- hexagonal LaNb6Sn6 [#191]: DFT (r2SCAN) CIELAB lightness L* 75, CIELAB red-green coordinate a* 3, CIE b* 1, chroma C* 3